r2SCAN meta-GGA gives InSc2Zr (space group P4/mmm) a log moment slope with log volume of 0.75 and a hydrostatic bulk modulus of 74.4 GPa. r2SCAN meta-GGA predicts that Ga4NiPt3Y2 (space group P-4m2) has a log moment slope with log volume of 5.08 and a hydrostatic bulk modulus of 132 GPa. r2SCAN meta-GGA gives Ti2Cu2In (space group P4/mbm) a log moment slope with log volume of 1.34 and a hydrostatic bulk modulus of 127 GPa. r2SCAN meta-GGA predicts that AlY6Zn (space group I4/mmm) has a log moment slope with log volume of 0.30 and a hydrostatic bulk modulus of 48.6 GPa. r2SCAN meta-GGA predicts that Bi2Ti8V (space group C2/m) has a log moment slope with log volume of 4.10 and a hydrostatic bulk modulus of 92.9 GPa. r2SCAN meta-GGA gives HfIrMnRh (space group F-43m) a log moment slope with log volume of 0.40 and a hydrostatic bulk modulus of 201 GPa. r2SCAN+rVV10 gives BBaIr (space group P4/nmm) a log moment slope with log volume of -0.83 and a hydrostatic bulk modulus of 39.6 GPa. r2SCAN+rVV10 predicts that Bi3Ca10Sb3 (space group P-62m) has a log moment slope with log volume of -0.22 and a hydrostatic bulk modulus of 36.9 GPa.